DFT-r2SCAN gives Ga4Mg6Sr (space group P-6m2) a cell volume of 239.0 Å³ and a number of formula units Z of 1.
DFT-r2SCAN predicts that MnNiSbO6 (space group P42nm) has a unit cell volume of 181.1 Å³, a number of formula units Z of 2 and a volume per atom of 10.06 Å³.
DFT-r2SCAN predicts that Zr36O37 (space group Amm2) has a volume of the conventional unit cell of 1864 Å³ and a number of atoms in the cell of 146.
r2SCAN+rVV10 gives YbKSiS4 (space group P21) a cell volume of 334.9 Å³ and a number of formula units Z of 2.
r2SCAN+D3(BJ) predicts that WMo3Se6S2 (space group Cm) has a unit cell volume of 476.5 Å³, a number of formula units Z of 2 and a volume per atom of 19.86 Å³.
mBEEF predicts that AuCuSr2O4 (space group P4/mmm) (remark: doubtful: the cell isn't fully relaxed) has a volume of the conventional unit cell of 123.5 Å³, a number of atoms in the cell of 8 and a volume per atom of 15.44 Å³.
DFT-PBE predicts that Al5C3N (space group P63mc) has a unit-cell volume of 207.0 Å³, a number of formula units Z of 2 and a volume per atom of 11.50 Å³.
r2SCAN+D3(BJ) predicts that Sr3GeO5 (space group P-43m) has a unit cell volume (Z = 1) of 148.4 Å³ and a volume per atom of 16.49 Å³.
DFT-r2SCAN gives Pd8Ge3Si (space group P-6m2) a unit cell volume of 178.0 Å³ and a number of formula units Z of 1.
MACE-MPA-0+D3(BJ) (machine-learned potential) gives bismuth tantalate (BiTaO4) (space group Cmmm) a cell volume V of 172.0 Å³ and a number of atoms in the cell of 12.
DFT-PBEsol gives RuMoTi2 (space group Fm-3m) a cell volume V of 234.4 Å³ and a number of formula units Z of 4.
GAM predicts that InPt4Y (space group F-43m) has a unit cell volume of 454.2 Å³ and a number of formula units Z of 4.
DFT-PBEsol gives Ca6Y2O (space group Fm-3m) a cell volume V of 1145 Å³ and a number of formula units Z of 4.
DFT-r2SCAN gives AlPuLi2H8 (space group P-1) a unit cell volume of 112.9 Å³ and a number of atoms in the cell of 12.
MACE-MPA-0+D3(BJ) (machine-learned potential) gives GaIn2P2As (space group Imm2) a conventional cell volume of 298.2 Å³ and a number of formula units Z of 2.
r2SCAN+D3(BJ) predicts that HfPt2Se3Te3 (space group P3m1) has a unit-cell volume (9 atoms) of 220.8 Å³.